According to optB88-vdW, Se1 Sn1 Ta2 Te5 [Cm] has a volume of the unit cell (18 atoms) of 541.7 Å³ and a volume per atom of 30.10 Å³.

According to PET-OMat-S (machine-learned potential), Pd1 Pt1 Te2 [P-3m1] has a volume of the unit cell (Z = 1) of 88.74 Å³.

According to r²SCAN, AuGa3O6 [P21/c] has a volume of the unit cell (Z = 4) of 437.2 Å³ and a volume per atom of 10.93 Å³.

According to r²SCAN, Al1 Nb1 O6 Ti1 [P4<sub>2</sub>nm] has a volume of the unit cell of 185.6 Å³, a number of formula units Z of 2 and a volume per atom of 10.31 Å³.